compound & space group & case & theory & result \\
\hline
rhombohedral Nb₂TiTa₂C₅ & R3m & under 2 GPa pressure & TASK & density of states within about 0.2 eV of the Fermi energy 0.277 states/eV per atom \\
tetragonal RuAl₂ & I4/mmm & - & vdW-DF2 & volume 14.9 Å³/atom \\